Ho8Bi3O8Te [C2/m, no. 12]
functional: r²SCAN
unit cell volume: 781.2 Å³
number of atoms in the cell: 40

PbCdSe2 [R-3m, no. 166]
functional: revPBE
unit cell volume (hexagonal axes): 332.6 Å³
number of atoms in the cell: 12

TiMnNiAl [F-43m, no. 216]
functional: OFR2
unit cell volume: 196.8 Å³
number of formula units Z: 4
volume per atom: 12.30 Å³

LiTiVO4 [Imma]
functional: r²SCAN
unit cell volume: 288.4 Å³
number of atoms in the cell: 28
volume per atom: 10.30 Å³

Nb2Ru [I4/mmm, no. 139]
functional: r²SCAN
unit cell volume: 99.24 Å³
number of formula units Z: 2
volume per atom: 16.54 Å³

Ta3Nb2W3 [Immm, no. 71]
functional: r²SCAN
unit cell volume: 273.3 Å³
number of formula units Z: 2

KSn2AsBr2 [P-6m2, no. 187]
functional: SevenNet-l3i5 (machine-learned potential)
unit cell volume (6 atoms): 195.7 Å³

BaPt2Cu4 [I4/mmm, no. 139]
functional: vdW-DF-cx
unit cell volume: 224.3 Å³
number of atoms in the cell: 14
volume per atom: 16.02 Å³

Ti2MnAl5 [P4/mmm, no. 123]
functional: PBEsol
unit cell volume: 117.3 Å³
number of formula units Z: 1

MoSSe [P63mc, no. 186]
functional: PET-OMat-S+D3(BJ) (machine-learned potential)
unit cell volume (Z = 2): 111.0 Å³
volume per atom: 18.50 Å³

Na3Mn2BiO6 [C2]
functional: SevenNet-0 (machine-learned potential)
unit cell volume: 305.8 Å³
number of atoms in the cell: 24

CdSb2S4 [C2/m, no. 12]
functional: HSE06
unit cell volume: 394.5 Å³
number of atoms in the cell: 14
volume per atom: 28.18 Å³

K4Ba(CN2)2S [I4/mmm]
functional: r²SCAN
unit cell volume (24 atoms): 468.7 Å³

InVO4 [Cmmm]
functional: r²SCAN
unit cell volume: 134.8 Å³
number of atoms in the cell: 12

AlB2N3 [P-3m1]
functional: LDA
unit cell volume (12 atoms): 123.2 Å³

BaHfSe3 [Pnma, no. 62]
functional: r²SCAN+rVV10
unit cell volume (Z = 4): 541.0 Å³
volume per atom: 27.05 Å³

Mg3AlGaO6 [R3m, no. 160]
functional: r²SCAN
unit cell volume (hexagonal axes): 356.0 Å³
number of atoms in the cell: 33

ZnAlPO [Pca21, no. 29]
functional: r²SCAN
unit cell volume (16 atoms): 248.3 Å³

Sc5GaS4 [I4/m]
functional: r²SCAN
unit cell volume: 367.8 Å³
number of atoms in the cell: 20
volume per atom: 18.39 Å³

Ru2Co [Fmmm, no. 69]
functional: PET-OMat-S (machine-learned potential)
unit cell volume (12 atoms): 160.6 Å³

Mn3IrN [Pm-3m, no. 221]
functional: r²SCAN
remark: not the ground state; doubtful
unit cell volume: 52.00 Å³
number of formula units Z: 1

TiSnS2Te2 [P3m1]
functional: r²SCAN+D3(BJ)+SOC
unit cell volume (Z = 1): 154.5 Å³
volume per atom: 25.75 Å³

RbSn2AsBr2 [P-6m2, no. 187]
functional: PBEsol
unit cell volume: 186.7 Å³
number of formula units Z: 1

W3RuCN [C2]
functional: HSE06
unit cell volume: 144.9 Å³
number of formula units Z: 2

Ba4Ca3 [I4/mmm, no. 139]
functional: r²SCAN
unit cell volume: 793.0 Å³
number of atoms in the cell: 14
volume per atom: 56.64 Å³

CdZrAg [P63/mmc, no. 194]
functional: LAK
unit cell volume (Z = 2): 127.9 Å³

hcp argon [P63/mmc, no. 194]
functional: PBEsol+D3(BJ)
unit cell volume: 77.89 Å³
number of atoms in the cell: 2
volume per atom: 38.95 Å³

FeAlRh2O6 [R3, no. 146]
functional: r²SCAN+U
unit cell volume (hexagonal axes, 30 atoms): 299.4 Å³

Cr2Al [P-3m1]
functional: MACE-MPA-0 (machine-learned potential)
unit cell volume (3 atoms): 37.23 Å³

Hf3TiC2S2 [P-3m1, no. 164]
functional: PBEsol
unit cell volume: 222.5 Å³
number of atoms in the cell: 16

Ca8La8NiCo7Nb8O48 [P1, no. 1]
functional: r²SCAN+U
unit cell volume: 991.2 Å³
number of atoms in the cell: 80

Fe5Pt4Pd [P4/mmm, no. 123]
functional: PBEsol
unit cell volume: 133.8 Å³
number of atoms in the cell: 10